[hybrid DFT (HSE06)] Ca3Y3ScS8 (R-3m, rhombohedral): calculated Eg = 0.00 eV